Sr2CuFeO6 [Fm-3m] by DFT (r2SCAN) → unit cell volume 445.2 Å³, number of atoms in the cell 40
tetragonal F2Mg by PET-OMAD-S (machine-learned potential) → volume of the unit cell (Z = 2) 65.91 Å³